Computed values

compound; space group; functional; electron effective mass [electron masses]
YAlF₆; Fm3̄m, #225; r2SCAN meta-GGA; 0.63
C₂₆H₂₄Cl₆Ga₂P₂; P1̄, #2; r2SCAN+rVV10; 4.60
Ba4ZnCdAs4; Cm; rev-vdW-DF2; 0.12
KLi₅F₆; C2/m, #12; PBEsol+D3(BJ); 0.74